Calculated properties

Compound & Symmetry & Method & Remark & Result \\
\hline
NaCdCO$_{3}$F & P-6m2, hexagonal & BLYP & - & unit-cell volume (Z = 1) 99.03 Å³ \\
Fe6NO & R-3 & PBEsol & - & unit-cell volume (hexagonal axes, 24 atoms) 234.4 Å³ \\
Cs$_{2}$TiF$_{4}$Cl$_{2}$ & C2/m, monoclinic & PBEsol & doubtful & unit-cell volume 476.3 Å³; number of atoms in the cell 18; volume per atom 26.46 Å³ \\
HfTiZr$_{2}$S$_{8}$ & C2, monoclinic & rev-vdW-DF2 & - & unit-cell volume 513.6 Å³; number of formula units Z 2 \\